Simulation summary

At the SG4 level, CsKSe in P42/mmc shows a lowest q = 0 optical phonon frequency ν$_{opt}$ (minus sign if imaginary) of 46.66 cm-1, a one-third of the trace of the high-frequency dielectric tensor of 3.510 and an orientationally averaged refractive index in the long-wavelength limit of 1.873. According to WC, cubic ZnCd$_3$O$_4$ in P$\bar{4}$3m, #215 ((110) in-plane biaxial strain of +1%) has a lowest q = 0 optical phonon frequency ν$_{opt}$ (minus sign if imaginary) of 77.95 cm-1. According to DFT-HSE06, substitutional nitrogen on the selenium site in tetragonal Ba$_2$TeSe$_2$ in I4/mmm, #139 has a donor level (1+/0) above E$_v$ of 0.24 eV, a donor level (1+/0) below E$_c$ of 1.73 eV, an acceptor level (0/1-) above E$_v$ of 0.65 eV and an acceptor level (0/1-) below E$_c$ of 1.31 eV. According to DFT-r2SCAN, hexagonal TaAuS$_2$ in P6$_3$/mmc, #194 has a d$_{NN}$(Au–S) of 2.33 Å and a d$_{NN}$(Ta–S) of 2.46 Å. At the r2SCAN+rVV10 level, a rhombohedral Ru$_2$Ba$_5$O$_9$I$_2$(01$\bar{1}$2) slab in R$\bar{3}$m, #166 shows an E$_{surf}$ of 0.81 J/m2. At the DFT-r2SCAN level, tetragonal Al$_4$GaAg$_3$Sr$_2$ in P$\bar{4}$m2, #115 shows an avg. Bader vol. (Sr) of 19.4 Å^3, an avg. Bader vol. (Ag) of 30.3 Å^3, an avg. Bader vol. (Ga) of 25.9 Å^3 and an avg. Bader vol. (Al) of 15.5 Å^3. According to DFT-PBEsol, orthorhombic HgZnAu$_2$Zr$_4$ in Cmmm, #65 has a D$_{calc}$ of 11.18 g/cm³, an average nearest-neighbor distance of 2.975 Å, an average distance between Zn and its 12 nearest neighbours of 2.988 Å and an average distance between Hg and its 12 nearest neighbours of 3.006 Å. At the HISS level, a hexagonal NaGeP(11$\bar{2}$0) slab in P6$_3$mc, #186 (9.0 Å slab) shows a calculated band gap of 1.01 eV. According to DFT (LDA), cubic RhRb$_3$H$_6$ in Fm$\bar{3}$m, #225 has a calculated largest gap near E$_F$ of 2.789 eV and a calculated highest occupied to lowest unoccupied eigenvalue gap of 2.789 eV. According to DFT-PBEsol, monoclinic ZnPt$_2$Ge in P2$_1$/m, #11 has an electronic DOS in a window of about ±0.4 eV centered on the Fermi energy of 0.342 states/eV per atom. At the DFT-r2SCAN level, orthorhombic Au$_2$Ca$_2$Sr in Cmc2$_1$, #36 shows a width of the hyperbolic region of 0.00 eV and a ⟨ε$_2$^inter⟩ (800–2500 nm) of 36. According to DFT-HSE06, triclinic CrNiBiO$_5$ in P$\bar{1}$, #2 has a calculated E$_g$ (direct) of 2.08 eV and a calculated E$_g$^SOC of 1.98 eV. At the rev-vdW-DF2 level, trigonal Sn$_4$HfSe$_{10}$ in P$\bar{3}$m1, #164 ((0001) in-plane biaxial strain of -1.5%) shows a cell volume per atom of 25.6 Å^3/atom. At the DFT-r2SCAN level, rhombohedral Pd$_4$MgLaSb$_2$ in R$\bar{3}$m, #166 shows an electronic density of states N(E$_F$) with SO coupling of 0.38 per eV per atom. As measured, SnPSe3 (P21/c) has a band gap of 1.73 eV (single crystal). At the DFT-HSE06 level, monoclinic SnPSe$_3$ in P2$_1$/c, #14 shows a calculated largest gap near E$_F$ of 2.375 eV and a calculated highest occupied to lowest unoccupied eigenvalue gap of 2.375 eV. At the DFT-r2SCAN level, Ti3Cu2Ga4 in C2/m shows a ⟨ε$_2$^inter⟩ (800–2500 nm) of 31. At the r2SCAN+rVV10 level, monoclinic C$_6$HOF$_5$ in P2$_1$/c, #14 shows a d$_{NN}$(H–O) of 0.98 Å, a d$_{NN}$(C–F) of 1.33 Å and a d$_{NN}$(C–O) of 1.35 Å. At the DFT-r2SCAN level, Ag2CdSnSe2S2 in C2 shows an average electronic permittivity ε$_{el}$ of 8.00, an average static dielectric constant of 11.1, a mean polar optical phonon energy of 25 meV and an average phonon energy of 18 meV. At the DFT-r2SCAN level, a tetragonal Zn$_2$MgCa$_5$(101) slab in I4/mcm, #140 (terminated by a half-occupied layer of Ca, with Ca and Zn beneath) shows a change in distance of the outermost Ca atoms from the slab midplane on relaxation of -0.17 Å. At the DFT-r2SCAN level, PdAl in P213 shows a √⟨u²⟩ per Cartesian component for Pd at 298 K of 0.070 Å and a √⟨u²⟩ per Cartesian component for Al at 298 K of 0.077 Å. According to DFT-r2SCAN, rhombohedral K$_6$Be$_4$O$_{19}$C$_6$ in R$\bar{3}$, #148 has a d$_{NN}$(C–O) of 1.25 Å, a d$_{NN}$(Be–O) of 1.62 Å and a d$_{NN}$(K–O) of 2.62 Å. According to DFT-r2SCAN, SmAg2Si2 in I4/mmm has a V$_{zz}$ at the Ag nucleus of -3.80 ×10²¹ V/m², a η of the EFG at Ag of 0.00, a V$_{zz}$ at the Si nucleus of 0.71 ×10²¹ V/m² and a η of the EFG at Si of 0.00. At the r2SCAN+rVV10 with HSE06 band edges level, substitutional nitrogen on the selenium site in monoclinic Ba$_2$SiSe$_4$ in P2$_1$/m, #11 (Wyckoff position 4f (0.01, 0.51, 0.28), growth conditions most favorable for the defect) (remark: further charges may be stable) shows an E$_f$(q = +1, E$_F$ = E$_{VBM}$) of 4.05 eV, an E$_f$(q = 0, E$_F$ = E$_{VBM}$) of 3.18 eV and an E$_f$(q = -1, E$_F$ = E$_{VBM}$) of 4.08 eV. According to DFT-r2SCAN, YPtIn in P-62m has a resistivity ρ$_a$ at T = 300 K of 70 μΩ cm and an electrical resistivity along the c axis at 300 K of 25 μΩ cm.